Calculated properties

HSE06+BSE gives C2H6Zn (P21/c) (at 3 GPa) a ground-state direct-exciton binding energy of 0.884 eV, a photon energy of the first optically allowed exciton resonance of 4.793 eV and a refractive index n at 589 nm with electron-hole interaction of 1.978.
r²SCAN+rVV10 predicts that Ce₂NaKS₄ (Imma) has an effective mass of electrons along the crystallographic a axis of 0.86 m_e, an electron mass parallel to the b-axis of 0.88 m_e and a conduction-band effective mass along c of 0.90 m_e.
the study of a defect (r²SCAN, against HSE06's band edges) predicts that In on P's site in Cu3PSe2S2 (Pmn21) has a ΔHf of the defect at EF = E_VBM + Eg/2 in its most favorable growth limit of 0.93 eV.
r²SCAN predicts that Sc₆Sb₃TeSe₂ (C2/m) has an average Bader volume of Sc of 12.1 Å³, an average Bader volume of Sb of 37.3 Å³, an average Bader volume of Te of 37.2 Å³ and an average Bader volume of Se of 31.6 Å³.
r²SCAN shifted to the HSE06 gap predicts that Be₂Pm₂GeO₇ (P4̄2₁m) has a refractive index perpendicular to the c axis at 589 nm of 1.88 and a RI at 589 nm (along c) of 1.85.
HSE06 gives Al₂BaSiS₆ (P1) an ε_inf of 4.56, an index of refraction of 2.14, a birefringence of 0.051, a normal-incidence reflectivity from ε∞ of 0.131 and an electronic part of the polarisability (αel) of 30.0 Å³ per formula unit.
r²SCAN gives MgAcIO₆ (P312) a principal EFG component Vzz at the I site of 0.40 ×10²¹ V/m², an I quadrupolar asymmetry parameter ηQ of 0.00, a modulus of the iodine nuclear quadrupole coupling e²Qq/h of 6.59 MHz, a highest pure quadrupole resonance frequency of iodine of 1.98 MHz, a principal EFG component Vzz at the O site of 14.1 ×10²¹ V/m² and an O quadrupolar asymmetry parameter ηQ of 0.08.
r²SCAN predicts that ZnCo2S4 (Fd-3m) has a ΔHf of -0.65 eV per atom.
r²SCAN+rVV10 gives the SrIBr(011) surface (Pnma) a surface ionization potential of 6.69 eV.
r²SCAN predicts that Ru₂TmGe₂ (I4/mmm) has an imaginary part of the interband dielectric function at 3 eV of 9.6 and an imaginary part of the interband dielectric function at 5 eV of 9.4.
optPBE-vdW predicts that BeCu2GeSe4 (Amm2) has a density of states N(E) averaged over approximately EF ± 0.4 eV of 0.363 states/eV per atom.
r²SCAN gives a complex of the As vacancy and a H interstitial defect in zinc-blende GaAs (F4̄3m) (remark: v_As–H_i can rearrange into a lower defect) a (0/2+) CTL above the VBM of 0.34 eV.